We ran HSE06, intrinsic part, bands filled at 300 K on Pd2PtH2 in Imm2 and found that its spin Hall conductivity in HSE06 is 443 ħ/e S/cm and its spin Hall conductivity in HSE06 with the spin along its own flow is 271 ħ/e S/cm.